With r2SCAN, we obtain for Ra3Ge2B6O16 (P-1) an energy above the convex hull of 0.0 meV per atom, a cohesion energy of 6.16 eV/atom, a density ρ of 5.67 g/cc and a formation enthalpy with spin-orbit coupling of -2.651 eV/atom.